Ti$_{4}$ZrN$_{4}$ [I4/m] / MACE-MPA-0 (machine-learned potential) / lowest ω$_{opt}$(Γ) (< 0 if imaginary): 149.0 cm-1
orthorhombic BaSiO$_{3}$(001) on orthorhombic RuAs$_{2}$(010) / r2SCAN+rVV10 / ideal work of separation (W$_{sep}$): 0.522 J/m² / shortest nearest-neighbour distance across the interface: 2.89 Å / interface dipole Δ: -1.33 eV
SrGeSn$_{2}$O$_{6}$ [Imm2] / DFT (r2SCAN) / formation energy from the elements: -1.95 eV atom⁻¹
W5AuBi [P4mm] / DFT (r2SCAN) / volume per atom: 18.6 A^3/atom
15R-ZnS [R3m], [11$\bar{2}$0] axis strained uniaxially by +3.6% / DFT (r2SCAN) / static ε$_{r}$: 8.7 [experiment: unstrained ZnS (phase not stated): static permittivity 8 (polycrystal, Irtran 2, at 8.5-12 GHz)]
wolframite-type ScNbO$_{4}$ [P2/c], scandium on the niobium site (ScNb) / hybrid DFT (HSE06) (remark: further charges may be stable) / transition level ε(3+/2+) measured from the VBM: 0.59 eV / transition level ε(3+/2+) measured down from the CBM: 4.62 eV / transition level ε(2+/0) measured from the VBM: 1.13 eV / transition level ε(2+/0) measured down from the CBM: 4.07 eV / transition level ε(0/2-) measured from the VBM: 1.35 eV / transition level ε(0/2-) measured down from the CBM: 3.86 eV
ZrIn$_{2}$ [I4$_{1}$/amd] / r2SCAN+rVV10 / computed band-gap energy: 0.00 eV
ZrMnCoGe [F$\bar{4}$3m], under biaxial strain of +3% in the (001) plane / hybrid DFT (HSE06) / lowest ω$_{opt}$(Γ) (< 0 if imaginary): 172.2 cm-1
amorphous GeSiTeSe (atomic ratio Ge:Si:Te:Se = 5:11:23:61) / r2SCAN with HSE06's shift (remark: a learned potential made the glass) / refractive index at 1550 nm: 2.793
Y$_{5}$Mg$_{4}$Cu [P4/mmm] / DFT (r2SCAN) / plasma frequency ω$_{p}$: 3.20 eV / √⟨v_F²⟩: 3.71 ×10⁵ m/s / figure of merit ρ$_{0λ}$: 19.0 ×10⁻¹⁶ Ω m² / ω$_{p}$,min: 3.19 eV / largest principal plasma frequency: 3.20 eV / product of bulk resistivity and mean free path (ρ$_{0λ}$) along the optimal axis: 18.6 ×10⁻¹⁶ Ω m²
Mg$_{3}$Ta$_{6}$O$_{11}$ [P$\bar{3}$m1], (0001) facet, terminated by half a layer of Mg, with Mg and 3 O beneath, from the bulk band edges / hybrid DFT (HSE06) / conduction band minimum below the vacuum level: 2.08 eV
Y2Te3 [C2/m], at 600 K / r2SCAN+rVV10 / a-axis κ$_{ph}$ within one 100 nm crystallite: 1.3 W m-1 K-1 / b-axis κ$_{ph}$ within one 100 nm crystallite: 1.2 W m-1 K-1 / phonon thermal conductivity in the c direction inside one 100 nm grain: 1.1 W m-1 K-1
Ba2Si5N8 [Pmn21], (001) surface, ending in Si over Ba / DFT (r2SCAN) / work function Φ: 3.43 eV
Rh3CuZn4 [I4/mmm] / DFT (r2SCAN) / ħω_p (intraband, unscreened): 5.41 eV / smallest eigenvalue of the unscreened plasma frequency tensor: 4.91 eV / energy of the lowest plasmon mode: 13.44 eV / plasmonic FOM (−Re ε/Im ε) at 633 nm: 0.26 / solar absorptance of an opaque sample: 40 % / light transmittance τ$_{v}$ of a 10 nm layer: 27 %
NdFe2Ge2 [I4/mmm] / DFT (r2SCAN) (remark: 4f moments left out) / volume dependence of the magnetic moment, ∂ln m/∂ln V: 0.61 / modulus of hydrostatic compression: 107 GPa
Ca2MnO3Br [P4/nmm] / DFT (r2SCAN) (remark: not the ground state; doubtful: it includes the strain energy of another functional's geometry) / formation energy from the elements: -2.67 eV atom⁻¹
U$_{2}$RuC$_{2}$ [I4/mmm] / DFT (r2SCAN) / σ$_{abs}$/V for a small spherical nanoparticle in water at λ = 400–700 nm: 12 μm²/μm³ / σ$_{abs}$/V for a small spherical nanoparticle in water at λ = 700–1350 nm: 3.9 μm²/μm³
Co$_{3}$Ni$_{8}$ [C2/m], (010) facet, Co$_{3}$Ni$_{8}$-terminated, with Co$_{3}$Ni$_{8}$ beneath / DFT (r2SCAN) / perpendicular relaxation of the outermost nickel atoms away from the slab's central plane: -0.05 Å / perpendicular relaxation of the outermost cobalt atoms away from the slab's central plane: -0.01 Å
La$_{4}$Si$_{2}$Sb [I$\bar{4}$2d] / DFT (r2SCAN) / plasma frequency ω$_{p}$: 1.74 eV / √⟨v_F²⟩: 1.92 ×10⁵ m/s / figure of merit ρ$_{0λ}$: 34.2 ×10⁻¹⁶ Ω m² / ω$_{p}$,min: 1.35 eV / largest principal plasma frequency: 2.33 eV / product of bulk resistivity and mean free path (ρ$_{0λ}$) along the optimal axis: 20.6 ×10⁻¹⁶ Ω m²
ScPSe3S [P-1], S vacancy / hybrid DFT (HSE06) (remark: further charges may be stable) / transition level ε(2+/0) measured from the VBM: 0.30 eV / transition level ε(2+/0) measured down from the CBM: 1.70 eV
P63/mmc MoSe2(0001) on P4mm BaTiO3(100) / r2SCAN+rVV10 with HSE06 band edges / ΔE$_{v}$ (MoSe$_{2}$ relative to BaTiO$_{3}$): 1.66 eV / ΔE$_{c}$ (MoSe$_{2}$ relative to BaTiO$_{3}$): -0.222 eV
Ga2TeSe [P-6m2], -1.2% uniaxial strain along [11-20] / vdW-DF2 / lowest ω$_{opt}$(Γ) (< 0 if imaginary): 11.07 cm-1
B1 BaO / vdW-DF3-opt2 / elastic modulus C$_{33}$: 136 GPa / elastic modulus C$_{44}$: 34.1 GPa / elastic modulus C$_{66}$: 34.1 GPa [experiment: C44 34 GPa (NaCl structure)]
ZrNi2Si, (10-10) film, about 10 Å thick (on the ordered crystal's own axes) / DFT (r2SCAN) / computed band-gap energy: 0.00 eV
BaSr$_{3}$Pt$_{2}$ [C2/m] / r2SCAN+rVV10 / bulk modulus B: 20 GPa
Sr$_{3}$AgSbO$_{6}$ [R$\bar{3}$c], T = 300 K / DFT (r2SCAN) / κ$_{ph}$: 2.4 W m-1 K-1 / lattice thermal conductivity without isotope scattering: 2.4 W m-1 K-1 / lattice thermal conductivity κ$_{L}$ for 100 nm grains: 1.9 W m-1 K-1 / phonon thermal diffusivity: 1.0 mm²/s / heat capacity at constant volume (C$_{v}$): 2.35 MJ/(m³ K) / anharmonic phonon linewidth as a percentage of phonon frequency (weighted by heat capacity): 3.3
Ca$_{3}$Pt$_{2}$Ag [P4/mmm] / DFT (r2SCAN) / volume per atom: 22.2 A^3/atom
Rh$_{2}$ZnSn$_{4}$ [R$\bar{3}$m] / DFT (r2SCAN) / imaginary part of the interband dielectric function at 3 eV: 14 / imaginary part of the interband dielectric function at 5 eV: 8.8
SrO2 [Pnma], (010) surface, ending in SrO2 over SrO2 / DFT (r2SCAN) / filled surface-state position with respect to the VB maximum: 0.37 eV / tensile surface stress τ averaged over in-plane directions: 1.7 N/m
Ba2NiTaO6 [Fm-3m] / hybrid DFT (HSE06) / magnitude of the largest Ni magnetic moment within atomic spheres: 1.38 μB
ilmenite-type TiSnO$_{3}$ [R$\bar{3}$], europium replacing tin (EuSn), under the most favorable growth conditions for the defect / r2SCAN+rVV10 with HSE06 band edges / formation energy (E$_{F}$ = E$_{g}$/2): 1.20 eV
YMoN$_{3}$ [P2$_{1}$/m] / DFT (r2SCAN) / Y phonon band center: 175 cm-1 / Mo phonon band center: 266 cm-1 / N phonon band center: 510 cm-1